Compound, Space group, Functional, Result
Co3InSnGe, No. 65, DFT-r2SCAN, unit-cell volume 393.1 Å³; number of formula units Z 4
InAlSb2, No. 160, DFT-PBE, unit-cell volume (hexagonal axes) 398.6 Å³; number of formula units Z 3
NiGaSiH, I4/mmm, DFT-r2SCAN, unit-cell volume (Z = 4) 181.8 Å³
Li2TaNbSe6, No. 146, HISS+SOC, unit-cell volume (hexagonal axes) 658.5 Å³; number of formula units Z 3
Bi2Si2O7, No. 12, r2SCANh, unit-cell volume 302.9 Å³; number of atoms in the cell 22
Cr2Mn2Al, R-3m, DFT-r2SCAN, unit-cell volume (hexagonal axes) 212.0 Å³; number of formula units Z 3
Hf4ON4, No. 87, DFT-r2SCAN, unit-cell volume 222.5 Å³; number of formula units Z 2; volume per atom 12.36 Å³
W5MoN6, No. 156, DFT-PBEsol, unit-cell volume (Z = 1) 139.0 Å³
SrTeSO6, No. 146, r2SCAN+D3(BJ), unit-cell volume (hexagonal axes) 578.0 Å³; number of formula units Z 3
ScGe2SbSe5, No. 156, rev-vdW-DF2, unit-cell volume 217.1 Å³; number of formula units Z 1
K2PbPBr, No. 65, DFT (LDA), unit-cell volume (10 atoms) 321.5 Å³
ScInN2, No. 166, MACE-MPA-0 (machine-learned potential), unit-cell volume (hexagonal axes) 146.1 Å³; number of formula units Z 3
CdMn2Br6, P-31m, rVV10, unit-cell volume (Z = 1) 249.5 Å³; volume per atom 27.73 Å³
spinel silicon nitride, -, SOGGA, unit-cell volume 462.7 Å³; number of atoms in the cell 56
ZnHgAl, No. 129, optPBE-vdW, unit-cell volume 120.8 Å³; number of formula units Z 2
MnZr3N5, No. 12, DFT-r2SCAN, unit-cell volume (36 atoms) 464.0 Å³; volume per atom 12.89 Å³